Computed values

PuP2IO8 (C2/m, monoclinic)
functional: r²SCAN
total magnetic moment per formula unit: 0.00 μB

LiFeO2 (P4/mbm)
functional: r2SCAN+U
total magnetic moment per formula unit: 0.00 μB

Rb2Se2O5 (P1)
functional: r²SCAN
total magnetic moment per formula unit: 0.00 μB

Hf4NbN5 (P-6m2)
functional: r²SCAN
total magnetic moment per formula unit: 0.00 μB